{"compound": "LaNi4Ga", "space_group": "P-6m2", "method": "r2SCAN meta-GGA", "convex hull distance ΔE_hull [meV per atom]": 35, "cohesive energy [eV atom⁻¹]": 4.60, "Fermi-level density of states [per eV per atom]": 0.56, "unrenormalised electronic heat capacity coefficient [mJ/(mol K²)]": 7.98, "theoretical density [g/cm^3]": 8.34}
{"compound": "HoAl", "space_group": "Pbcm", "expt.": "density 6.892 g/cm³ (X-ray density)", "method": "r2SCAN meta-GGA", "convex hull distance ΔE_hull [meV per atom]": 0.0, "Fermi-level density of states [per eV per atom]": 0.57, "unrenormalised electronic heat capacity coefficient [mJ/(mol K²)]": 2.70, "theoretical density [g/cm^3]": 6.97}
{"compound": "CsCuCmS3", "space_group": "Cmcm", "method": "r²SCAN+rVV10", "convex hull distance ΔE_hull [meV per atom]": 27, "cohesive energy [eV atom⁻¹]": 4.51, "Fermi-level density of states [per eV per atom]": 0.51, "unrenormalised electronic heat capacity coefficient [×10⁻⁴ k_B/K per atom]": 1.46, "theoretical density [g/cm^3]": 5.68, "net magnetic moment [μB per formula unit]": 6}
{"compound": "Mn2Pt9Al", "space_group": "P4/mmm", "method": "r2SCAN meta-GGA", "convex hull distance ΔE_hull [meV per atom]": 8, "cohesive energy [eV atom⁻¹]": 5.68, "Fermi-level density of states [per eV per atom]": 0.75, "unrenormalised electronic heat capacity coefficient [mJ/(mol K²)]": 21.2, "theoretical density [g/cm^3]": 17.62, "formation enthalpy with spin-orbit coupling [eV atom⁻¹]": -0.556}
{"compound": "Au2PtAl", "space_group": "P4mm", "method": "r2SCAN meta-GGA", "convex hull distance ΔE_hull [meV per atom]": 114, "cohesive energy [eV atom⁻¹]": 4.47, "Fermi-level density of states [per eV per atom]": 0.28, "unrenormalised electronic heat capacity coefficient [mJ/(mol K²)]": 2.60, "theoretical density [g/cm^3]": 15.94, "formation enthalpy with spin-orbit coupling [eV atom⁻¹]": -0.427}
{"compound": "Hf2VAl3", "space_group": "R-3m", "method": "r2SCAN meta-GGA", "convex hull distance ΔE_hull [meV per atom]": 0.0, "cohesive energy [eV atom⁻¹]": 5.18, "Fermi-level density of states [per eV per atom]": 0.26, "unrenormalised electronic heat capacity coefficient [mJ/(mol K²)]": 3.66, "theoretical density [g/cm^3]": 7.80, "formation enthalpy with spin-orbit coupling [eV atom⁻¹]": -0.487}
{"compound": "VMnRuIr", "space_group": "F-43m", "method": "r2SCAN meta-GGA", "convex hull distance ΔE_hull [meV per atom]": 8, "cohesive energy [eV atom⁻¹]": 5.75, "Fermi-level density of states [per eV per atom]": 0.27, "unrenormalised electronic heat capacity coefficient [mJ/(mol K²)]": 2.52, "theoretical density [g/cm^3]": 12.12, "formation enthalpy with spin-orbit coupling [eV atom⁻¹]": -0.414}
{"compound": "Zr8MoSn2", "space_group": "Immm", "method": "r2SCAN meta-GGA", "convex hull distance ΔE_hull [meV per atom]": 83, "cohesive energy [eV atom⁻¹]": 5.48, "Fermi-level density of states [per eV per atom]": 0.95, "unrenormalised electronic heat capacity coefficient [mJ/(mol K²)]": 24.5, "theoretical density [g/cm^3]": 7.21, "formation enthalpy with spin-orbit coupling [eV atom⁻¹]": -0.242}